{"compound": "TiAcO₃", "space_group": "Pm3̄m", "method": "r²SCAN", "remark": "the magnetic order is undecided", "magnetic moment [μB/formula unit]": 0.00}
{"compound": "MgNiSi2O6", "space_group": "C2/c", "method": "r2SCAN+U", "total magnetic moment [μB/formula unit]": 0.00}